{"compound": "Co20Pa3B6", "space_group": "Fm-3m", "method": "DFT (r2SCAN)", "mass density [g cm⁻³]": 10.39, "formation energy with respect to competing phases [meV/atom]": 72, "cohesive energy [eV/atom]": 5.40, "Fermi-level density of states [per eV per atom]": 1.00}
{"compound": "In2Sc3YN6", "space_group": "P3m1", "system": "neutral Sc on the In site (ScIn) (site 1 of 2), supercell of 48 atoms", "method": "hybrid DFT (HSE06)", "computed largest energy gap near the Fermi level [eV]": 1.574, "computed gap between the highest occupied and lowest unoccupied levels [eV]": 1.574}